Na2Zn2O3 (space group P43212), (100) surface
functional: DFT (r2SCAN)
γ_surf: 0.8 J m-2

Cr3Ir (space group Pm-3n), (110) surface, ending in half a plane of Cr over Cr and Ir
functional: DFT (r2SCAN)
γ_surf: 2.4 J m-2

AuGa (space group Pnma), (110) surface, 9.3 Å film
functional: DFT (r2SCAN)
γ_surf: 0.8 J m-2

Ba3MoN4 (space group P-421c), (101) surface
functional: DFT (r2SCAN)
γ_surf: 0.5 J m-2

Ir6Al2B (space group Fm-3m), (111) surface, 4.5 Å film
functional: DFT (r2SCAN)
γ_surf: 2.4 J m-2

WGeAs (1 0 0) surface (space group C2/m, no. 12), 12.0 Å film
functional: DFT (r2SCAN)
γ_surf: 1.7 J m-2

Sr2YIrO6 (space group P21/c), (001) surface
functional: DFT (r2SCAN)
γ_surf: 1.2 J m-2

NiMo₄Ta₅ (1 1 0) surface (space group P4/mmm, no. 123), 9.0 Å film
functional: MACE-MPA-0 (machine-learned potential)
γ_surf: 2.6 J m-2

Sn₃Ba₅ (0 0 1) surface (space group I4/mcm, no. 140)
functional: DFT (r2SCAN)
γ_surf: 0.5 J m-2

ZrNb2Mo (space group P4/mmm), (110) surface, 4.6 Å film
functional: DFT (LDA)
remark: doubtful: it includes the strain energy of another functional's geometry
γ_surf: 2.4 J m-2

Mg3Sb2 (space group P-3m1), (0001) surface
functional: r2SCAN+rVV10
γ_surf: 0.5 J m-2

Zn₂MgSe₃ (1 0 1) surface (space group Cc, no. 9)
functional: DFT (r2SCAN)
γ_surf: 0.5 J m-2

Mo₂TeSe₃ (112̄0) surface (space group P3m1, no. 156)
functional: r2SCAN+rVV10
γ_surf: 1.7 J m-2

4H-SiC (202̄1) surface
functional: DFT (r2SCAN)
remark: may be polar
γ_surf: 3.5 J m-2
measured: SiC (hexagonal, P63mc): mean surface energy = 3 J/m²

GeI₂ (1 1 0) surface (space group Fd3̄m, no. 227)
functional: DFT (r2SCAN)
γ_surf: 0.1 J m-2

CuPd3O4 (space group Pmna), (121) surface
functional: r2SCAN+rVV10
γ_surf: 1.4 J m-2

XeF₂N₂O₄ (0 1 1) surface (space group P1̄, no. 2)
functional: r2SCAN+rVV10
γ_surf: 0.1 J m-2

CrYO₄ (0 0 1) surface (space group I4₁/a, no. 88), 2 O termination above YCr
functional: r2SCAN+U
γ_surf: 0.8 J m-2

Al₃InO₆ (0 1 0) surface (space group Pna2₁, no. 33)
functional: DFT (r2SCAN)
γ_surf: 1.6 J m-2

Be₂HgTe₃ (0 1 0) surface (space group Imm2, no. 44)
functional: r2SCAN+rVV10
γ_surf: 0.4 J m-2

Co₅Si (1 1 1) surface (space group P4/mmm, no. 123)
functional: DFT (r2SCAN)
γ_surf: 2.4 J m-2

SnGe2 (space group I41/amd), (105) surface
functional: DFT (r2SCAN)
γ_surf: 0.9 J m-2

SrCs₂P₂O₇ (1 0 1̄) surface (space group C2/c, no. 15)
functional: r2SCAN+rVV10
γ_surf: 0.6 J m-2

CuNi₃Si₄ (0 1 1) surface (space group Pm, no. 6), no spin
functional: DFT (r2SCAN)
γ_surf: 1.5 J m-2

Te₄S (101̄0) surface (space group P3₂21, no. 154)
functional: r2SCAN+rVV10
γ_surf: 0.2 J m-2

Nb₄CN₃ (101̄1) surface (space group P3m1, no. 156)
functional: DFT (PBEsol)
γ_surf: 2.2 J m-2

TaLaSi₃ (112̄0) surface (space group P6₃/mmc, no. 194), 6.2 Å film
functional: DFT (r2SCAN)
γ_surf: 1.7 J m-2

RuMnTc₃V₃ (1 0 3) surface (space group P4mm, no. 99)
functional: r2SCAN+rVV10
γ_surf: 3.4 J m-2

Ba3Gd4O9 (space group R32), (10-11) surface, ending in O over BaO
functional: DFT (r2SCAN)
γ_surf: 1.2 J m-2

LaAcAl2O6 (space group Fm-3m), (110) surface
functional: DFT (r2SCAN)
remark: may be polar
γ_surf: 4.4 J m-2

chalcopyrite MgGeSb₂ (1 0 2) surface
functional: r2SCAN+rVV10
γ_surf: 0.6 J m-2

Sc₈C₃OS₄ (011̄2) surface (space group R3̄m, no. 166)
functional: DFT (PBEsol)
γ_surf: 1.0 J m-2